CoBe4Si [F-43m, cubic]; r2SCAN; volume of the conventional unit cell (24 atoms): 200.4 Å³
Cs2Ag2SnS4 [P4_2/mcm, tetragonal]; r2SCAN+rVV10; volume of the conventional unit cell: 526.0 Å³; number of atoms in the cell: 18